## BaZrTeO6 [P-31c]
r²SCAN shifted to the HSE06 gap results
n⊥c (λ = 589 nm): 1.88
index of refraction for c-polarized light (589 nm): 1.80

## CdInSbTe [R3m]
AMSET without the carriers' screening of phonons (r²SCAN's bands fitted to HSE06's, with spin-orbit coupling) results
μh (AMSET, 600 K): 93 cm²/Vs
AMSET power factor S²σ at optimal hole doping at 600 K: 16.2 μW/(cm K²)
Seebeck coefficient calculated with AMSET at 600 K and a hole concentration of 10¹⁹ cm⁻³: 294 μV/K
p-type zT_max at 600 K for an assumed κ_lat: 0.56
second-best-axis μp at 600 K computed with AMSET: 121 cm²/Vs
polar optical phonon scattering rate of holes in the pure crystal at 600 K: 49.5 per ps

## La2ZrO5 [Pnma]
r²SCAN results
nearest-neighbour Zr–O distance: 2.05 angstrom
nearest-neighbour La–O distance: 2.31 angstrom

## α′-gallium sesquisulfide [Cc]
GW (G₀W₀@r²SCAN) results
calculated E_gap: 3.51 eV
measured: band gap = 3.2 eV

## cerium(III) formate [R3m]
r²SCAN+U results
∂Eg/∂p: -11.6 meV/GPa
calculated hydrostatic deformation potential of the gap (dE_g/dlnV): 0.90 eV
calculated logarithmic volume derivative of the minimum direct bandgap: 0.62 eV
relative change in magnetic moment per unit volumetric strain, (dM/M)/(dV/V): 0.01
bulk modulus: 78.0 GPa

## KMgAlSb2 [C2/m]
r²SCAN + SOC results
spin-orbit-induced spin splitting in the valence band: 0.00 meV
linear-in-k valence-band spin-splitting parameter: 0.00 eV Å
spin splitting of the conduction band: 0.00 meV
CB spin-splitting coefficient α: 0.00 eV Å

## Sc3RuC4/Ge (111)
r²SCAN with HSE06 band edges results
remark: this method failed its lab check
n-SBH: 0.54 eV
p-SBH: 0.11 eV

## PdGeAs2 [Pbcn], spin polarisation off
r²SCAN+rVV10 results
ρ_calc: 7.18 g/cm^3
E_coh per atom: 3.88 eV/atom
electronic density of states at the Fermi level N(EF): 0.114 per eV per atom

## (1 0 0) NiTaO4 surface [I4_1md], thickness t = 9.8 Å
r²SCAN results
E_vac − E_CBM: 7.13 eV

## C49 zirconium disilicide
revPBE results
E_form: -0.64 eV/atom
measured: formation enthalpy = -159.4 kJ/mol (orthorhombic, 298 K)

## Ba2CoUO6 [Fm-3m]
r²SCAN+U results
average volume per atom: 14.8 Å^3/atom

## sodium tetrasulfide [I-42d], As_S, reduced coordinates (0.12, 0.65, 0.65), position 16e
r²SCAN with HSE06 band edges results
ε(+/0) − Ev: 0.81 eV
donor ionization energy (+/0): 2.28 eV
acceptor ionization energy (0/-): 1.74 eV
Ec − ε(0/-): 1.35 eV

## BaNi3 [R-3m]
r²SCAN results
mean density of states in a window of roughly ±0.4 eV centred on EF: 0.993 states/eV per atom

## Ta5Co [Cmmm]
r²SCAN results
E_form: 0.00 eV/atom

## (0 0 1) SrNi2B2 surface [Cmcm], terminated by a half-occupied layer of Sr, with B beneath
r²SCAN results
directionally averaged tensile surface stress: 1.0 N/m

## Tl2SnTeO6 [P-31c]
r²SCAN+rVV10 results
electron eff. mass (ab plane): 2.5 m₀
c-axis electron effective mass: 0.73 m₀

## Ti3Ni4Sb4 [I-42m], conduction-band electrons
r²SCAN + SOC results
remark: The undoped crystal's own electrons and holes change the coefficient by 10 μV/K or more up to 10¹⁸ per cm³ at 600 K and up to 10¹⁹ at 900 K, and the second set's often at heavier doping and lower temperature too. Those values hang on the gap, and on giving electrons and holes the same relaxation time. HSE06 gives these bands a gap of 0.81 eV
thermoelectric power at 900 K and a carrier density of 1e+18 cm⁻³: -105 μV/K
thermoelectric power at 900 K and a carrier density of 1e+19 cm⁻³: -312 μV/K
thermoelectric power at 900 K and a carrier density of 1e+20 cm⁻³: -352 μV/K
thermoelectric power at 900 K and a carrier density of 1e+21 cm⁻³: -176 μV/K

## NbV2Al [P4/mmm]
r²SCAN results
avg. Bader vol. (Nb): 18.4 Å3
avg. Bader vol. (V): 14.0 Å3
avg. Bader vol. (Al): 15.7 Å3

## Sr2N2Cl [C2/c], biaxially strained by -3% in the (001) plane, cell otherwise fixed
r²SCAN results
lowest ω_opt(Γ) (< 0 if imaginary): 94.58 cm-1

## (0 1 0) Y3Si2O8Cl surface [Pnma], O-terminated, with YO beneath, from the bulk band edges
r²SCAN results
valence band maximum below the vacuum level: 7.72 eV

## Ag2CdSiS3Te [Cm]
r²SCAN results
lowest ω_opt(Γ) (< 0 if imaginary): 35.95 cm-1

## Ti2Mn3Fe [R-3m]
SevenNet-0 (machine-learned potential) results
arithmetic mean of the Voigt and Reuss shear moduli: 39.94 GPa
VRH Young's modulus: 111.0 GPa
elastic stiffness c11: 226.0 GPa
elastic stiffness c12: 127.9 GPa
elastic stiffness c13: 147.4 GPa
elastic stiffness c33: 212.5 GPa

## (0 0 1) Y4RhPt3 surface [Pmm2], Y-terminated, with Pt and Rh beneath and, on the other side, Y-terminated, with Pt and Pt beneath
r²SCAN results
mean surface excess energy per unit area: 1.09 J/m²
tensile surface stress averaged over both faces and all in-plane directions: 1.6 N/m

## aragonite (calcium carbonate), O_i
r²SCAN with HSE06 band edges results
zero-phonon line for electron capture in charge state -1: 3.22 eV
relaxation energy for electron capture in charge state -1: 2.05 eV
mean phonon energy of the q → q − 1 electron-capture transition with q = -1: 91 meV
Huang–Rhys factor (lower bound) for electron capture in the -1 charge state: 22.7
classical barrier height Eb for radiationless electron capture at defect charge -1: 0.16 eV